First-principles data

r²SCAN run on BaMgIn₃ (space group I4̄m2) finished: unit cell volume = 295.1 Å³, number of formula units Z = 2
EAM (force field) run on TaAl₅ (space group R3̄c) (remark: doubtful: it relaxed to a cell whose proportions differ from the given one's by over 8%) finished: volume of the conventional unit cell (hexagonal axes) = 605.0 Å³, number of atoms in the cell = 36
LDA run on U2CrN3 (space group Immm) (remark: doubtful) finished: unit cell volume = 141.5 Å³, number of formula units Z = 2
r²SCAN run on Mg₄PtZnGe₂ (space group P6̄m2) finished: unit cell volume = 146.9 Å³, number of atoms in the cell = 8
r2SCAN+rVV10 run on TlHCl₄ (space group C2/c) finished: volume of the conventional unit cell = 671.0 Å³, number of atoms in the cell = 24
MACE-MPA-0+D3(BJ) (machine-learned potential) run on Be₂Zn₃S₄Se (space group I4̄m2) finished: volume of the conventional unit cell = 357.3 Å³, number of atoms in the cell = 20
GFN1-xTB (tight binding) run on In₆AlP₅Sb₂ (space group R3m) finished: volume of the unit cell (hexagonal axes, Z = 3) = 1136 Å³
r²SCAN run on GeCSn₆ (space group Cmm2) finished: conventional cell volume (16 atoms) = 477.8 Å³